First-principles data

Bi2AlCrO6 (space group Pc) | r2SCAN+U | theoretical density: 8.51 g/cm3 | energy above the convex hull of competing phases: 40 meV atom⁻¹